Computed values

Pb(OH)I (Pnma), N on O's site by HSE => transition level above valence band (+2/+1) 0.66 eV, transition level below conduction band (+2/+1) 3.03 eV, transition level above valence band (+1/-1) 0.93 eV, transition level below conduction band (+1/-1) 2.75 eV
CaCuP (P63/mmc), Cu on Ca's site by HSE => transition level above valence band (0/-1) 0.01 eV, transition level below conduction band (0/-1) 0.40 eV